Computed values

Task: estimate the r²SCAN result for Ru8B3 (P63/mmc).
Answer: net moment 0.00 μB/formula unit

Task: estimate the r²SCAN result for Zr2BS MAX phase.
Answer: net moment 0.00 μB/formula unit

Task: estimate the vdW-DF2 result for Zr2VS2Se4 (P3m1) (remark: another spin order may be lower).
Answer: net moment 1.10 μB/formula unit

Task: estimate the HSE result for KNdSe2 (R-3m) (remark: not the ground state).
Answer: net moment 3.0 μB/formula unit

Task: estimate the r2SCAN+U result for CaLaCrVO6 (Pc).
Answer: net moment 0.00 μB/formula unit

Task: estimate the r2SCAN+rVV10 result for MgFeP (P4/nmm).
Answer: net moment 0.00 μB/formula unit

Q: What does HSE06+D3 give for HfSeS (P3m1)?
A: The net moment is 0.00 μB/formula unit.

Task: estimate the r2SCAN+U+rVV10 result for Cs2NaCrCl6 (P-3m1).
Answer: net moment 0.00 μB/formula unit

Task: estimate the WC result for KLiTiCrSe4 (P2/m) (remark: another spin order may be lower).
Answer: net moment 4.0 μB/formula unit

Task: estimate the GGA-PBEsol result for iron chromium sulfide (Fd-3m).
Answer: net moment 2.03 μB/formula unit